Computed values

GdNbO4 [I41/amd, no. 141]
functional: DFT (PBEsol)
volume of the conventional unit cell: 355.0 Å³
number of atoms in the cell: 24

PbS2 [Pnnm, no. 58]
functional: SCAN
unit cell volume: 167.1 Å³
number of formula units Z: 2

NiCu12Ga3 [P63/mmc, no. 194]
functional: DFT (r2SCAN)
cell volume (32 atoms): 379.5 Å³

PbTcO4F [C2/m, no. 12]
functional: r2SCAN+rVV10
volume of the conventional unit cell: 534.0 Å³
number of formula units Z: 4
volume per atom: 19.07 Å³

CuCoSe2 [R3m, no. 160]
functional: r2SCAN+rVV10
volume of the conventional unit cell (hexagonal axes, 12 atoms): 241.6 Å³
volume per atom: 20.13 Å³

Hf5Zr3S4 [Cm]
functional: PET-OMat-S (machine-learned potential)
unit cell volume: 473.6 Å³
number of formula units Z: 2

ScMoF6 [Fm-3m]
functional: r2SCAN+U
cell volume V: 539.2 Å³
number of atoms in the cell: 32

oxammite (C2H10N2O5)
functional: PET-MAD-S 1.6+D3(BJ) (machine-learned potential)
unit cell volume (38 atoms): 297.8 Å³

BaPbF2Cl2 [R-3m]
functional: PET-MAD-S 1.6 (machine-learned potential)
conventional cell volume (hexagonal axes, 18 atoms): 464.3 Å³

GeSc2Te4 [I-4m2, no. 119]
functional: DFT (PBEsol)
conventional cell volume: 391.0 Å³
number of formula units Z: 2

ordered SnS0.5Se0.5Te [C2, no. 5]
functional: vdW-DF3-opt1
unit cell volume: 362.2 Å³
number of atoms in the cell: 12

C10H11N3O [Cc, no. 9]
functional: r2SCAN+rVV10
unit-cell volume: 930.0 Å³
number of formula units Z: 4

TlHgCl3 [Pnma, no. 62]
functional: hybrid DFT (HSE06)
unit-cell volume (Z = 4): 632.8 Å³
volume per atom: 31.64 Å³

ZrTi3Pb2O4 [Amm2]
functional: hybrid DFT (HSE06)
unit cell volume: 318.5 Å³
number of atoms in the cell: 20

In2Al3P4As [R3m, no. 160]
functional: DFT (PBEsol)
unit cell volume (hexagonal axes): 685.0 Å³
number of formula units Z: 3

Li2ZnGeO4 [Pc]
functional: DFT (r2SCAN)
cell volume: 172.5 Å³
number of formula units Z: 2

RbCd2BO3Cl2 [R32]
functional: DFT (PBEsol)
unit cell volume (hexagonal axes, Z = 3): 674.7 Å³

CaAgZnSi2 [I-4m2, no. 119]
functional: HISS
unit cell volume: 185.5 Å³
number of atoms in the cell: 10

Ag2Al3 [P-3m1, no. 164]
functional: DFT (PBEsol)
volume of the unit cell (Z = 1): 87.49 Å³
volume per atom: 17.50 Å³

NiHfO3 [R3c]
functional: r2SCAN+U
unit-cell volume (hexagonal axes, Z = 6): 337.2 Å³
volume per atom: 11.24 Å³

Ca2AlGaNb2O10 [C2, no. 5]
functional: DFT (PBEsol)
conventional cell volume: 406.1 Å³
number of formula units Z: 2

Zr7Pb2C6 [R-3m]
functional: DFT (r2SCAN)
unit-cell volume (hexagonal axes, Z = 3): 734.4 Å³

one-dimensional long-period superstructure PdCu3 [P4/mmm, no. 123]
functional: PET-OMat-S (machine-learned potential)
volume of the unit cell (28 atoms): 357.4 Å³

trigonal Te
functional: PBE+D3(BJ)
volume of the conventional unit cell (3 atoms): 98.04 Å³

face-centered cubic Tl
functional: DFT (PBEsol)
unit cell volume: 112.1 Å³
number of atoms in the cell: 4

BeCu2GeS4 [I-42m]
functional: HSE12
unit-cell volume (Z = 2): 275.8 Å³

Zr3Nb2Ga3B [P63/mcm, no. 193]
functional: DFT (r2SCAN)
volume of the conventional unit cell: 308.2 Å³
number of formula units Z: 2

SrPbTi2O6 [P4/mmm]
functional: DFT (PBE)
cell volume V: 123.5 Å³
number of atoms in the cell: 10

HgIn4Sb4S [R3m]
functional: DFT (r2SCAN)
cell volume (hexagonal axes): 1007 Å³
number of formula units Z: 3

LuTaO4 [I41/a, no. 88]
functional: hybrid DFT (HSE06)
unit cell volume (Z = 4): 286.1 Å³

C12H28NiP2Se4 [P21/c]
functional: r2SCAN+rVV10
unit-cell volume: 985.3 Å³
number of formula units Z: 2
volume per atom: 10.48 Å³

In4As3P [P-43m, no. 215]
functional: PBE+D3(BJ)
unit-cell volume: 224.8 Å³
number of formula units Z: 1
volume per atom: 28.10 Å³